| formula | symmetry | functional | ρ_calc [g/cc] | crystal binding energy relative to isolated atoms [eV atom⁻¹] |
|---|---|---|---|---|
| GaPdCsSe3 | Cmcm | r2SCAN+rVV10 | 4.63 | 3.51 |